Computed values

* hexagonal Co3SiZr2 (P63/mmc): DFT (r2SCAN) unit-cell volume 163.4 Å³, number of atoms in the cell 12
* orthorhombic GaInPSb (P2221): DFT (PBEsol) unit cell volume 214.7 Å³, number of formula units Z 2
* C (Fd-3m): rVV10 unit-cell volume 46.03 Å³, number of atoms in the cell 8
* tetragonal C2SiTi (P-4m2): AM05 unit cell volume (Z = 1) 46.60 Å³, volume per atom 11.65 Å³